Calculated properties

r2SCAN+rVV10 gives Hg2AuInS4 (space group I-42m) an interband ε2 (0.5 eV) of 4.4, an interband ε2 (0.75 eV) of 3.9, an interband ε2 (1 eV) of 3.6, an interband ε2 (1.25 eV) of 3.5, an interband ε2 (1.5 eV) of 3.5 and an interband ε2 (2 eV) of 4.5.
DFT (r2SCAN) gives Sc₂PtGe₂ (space group P4/mbm, no. 127) a unscreened plasma energy of free electrons of 2.24 eV, a least unscreened plasma energy over polarisations of 1.88 eV, a lowest plasmon of 15.89 eV, a sunlight absorbed by an opaque piece of 52 %, a daylight through a 10 nm film of 26 % and a width of hyperbolic range of 0.00 eV.
DFT (PBEsol) predicts that Ir₃Cd₇ (space group Im3̄m, no. 229) (-1.5% (111) biaxial strain) has a volume of 20.2 Å³/atom.
r2SCAN with HSE06 band edges predicts that substitutional Al on the Ti site in TiSn₇O₁₆ (space group Immm, no. 71) (remark: further charges may be stable) has a unpaired electrons (charge 0) of 1 and a unpaired electrons (charge -1) of 0.00.
r2SCAN+rVV10 gives GePO₃F (space group P2₁/c, no. 14) a hole mass (at 4° from the normal to the ab plane) of 1.8 m_e, a hole mass (along b) of 1.9 m_e and a hole mass (at 4° from a) of 8.0 m_e.
DFT (r2SCAN) gives La2Ir2CuSi3 (space group Amm2) an energy of formation of -0.96 eV/atom.
SOGGA11 gives Na2SrSiO4 (space group I-42m) (remark: doubtful: it relaxed to a cell whose proportions differ from the given one's by over 8%) a lowest optical phonon at the zone centre (negative if imaginary) of 71.79 cm⁻¹.
r2SCAN+rVV10 gives Rb₄La₃YS₈ (space group R3̄m, no. 166) a nearest neighbours (Y–S) of 2.80 Å, a nearest neighbours (La–S) of 2.89 Å and a nearest neighbours (Rb–S) of 3.33 Å.
r2SCAN+rVV10 with HSE06 band edges predicts that orthorhombic Cu₃Sn(001)/tetragonal Sr₂TiO₄(110) (remark: this method failed a lab check: a barrier's change between two metals on one substrate) has an electron barrier of 0.64 eV and a hole barrier of 2.89 eV.
hybrid DFT (HSE06) gives C₁₄H₁₅N₅O (space group P1̄, no. 2) a calculated band gap of 2.17 eV.
DFT (r2SCAN) predicts that the Pb₃S₂Se(100) surface (space group Immm, no. 71) (6.3 Å thick film) has a work function of 4.33 eV.
r2SCAN+SOC predicts that Pb₇SnTe₈ (space group Fm3̄m, no. 225) (remark: The undoped crystal's own electrons and holes change the coefficient by 10 μV/K or more up to 10¹⁹ per cm³ at 300 K, up to 10¹⁹ at 600 K and up to 10²⁰ at 900 K, and the second set's often at heavier doping and lower temperature too. Those values, of which some even have their sign reversed, hang on the overlap, and on giving electrons and holes the same relaxation time. r2SCAN can close a real gap. HSE06 gives these bands no gap) has a undoped Seebeck coefficient with scattering by density of states (600 K) of -35 μV/K and a undoped Seebeck coefficient with scattering by density of states (900 K) of -41 μV/K.
DFT (r2SCAN) gives Zr₄CN₃ (space group R3̄m, no. 166) a states at the Fermi level of 0.29 per eV per atom.
DFT (r2SCAN) gives TaPdGa (space group I4mm, no. 107) a reflectance (450 nm) of 48 %, a reflectance (550 nm) of 52 %, a reflectance (633 nm) of 49 % and a reflectance (650 nm) of 48 %.
DFT (r2SCAN) predicts that KSnPS₄ (space group P2₁/c, no. 14) (300 K) has a frequency below which heat is carried in 100 nm grains (50%) of 24 cm-1 and a frequency below which heat is carried in 100 nm grains (90%) of 119 cm-1.
DFT (r2SCAN) predicts that Ba₃Tb₂O₅Cl₂ (space group I4/mmm, no. 139) has an energy of formation of -3.31 eV/atom.